ScHf4N5 (space group R-3m) | r2SCAN meta-GGA | unit-cell volume (hexagonal axes) 346.2 Å³ | number of atoms in the cell 30
monoclinic Sc4Ni2Ga5 (space group #10) | r2SCAN meta-GGA | unit-cell volume 188.3 Å³ | number of formula units Z 1